LiSr2ReN4 [P21/m] by DFT (r2SCAN) (remark: without LO-TO splitting) → highest zone-center phonon frequency 972 cm-1